Computed values

## Bi2AlS4I (C2/m), -1% biaxial strain in the (001) plane
DFT (r2SCAN) results
threshold energy for strong absorption (10 per micrometer): 2.675 eV
reflectivity at 589 nm: 30.86 %
optical constant n at 589 nm: 3.498
optical constant k at λ = 589 nm: 0.077
optical constant n at 193 nm: 1.353
optical constant k at λ = 193 nm: 1.412